Calculated properties

## La5Si3 (lanthanum silicide) in P63/mcm, no. 193
r2SCAN results
conventional cell volume (Z = 2): 482.9 Å³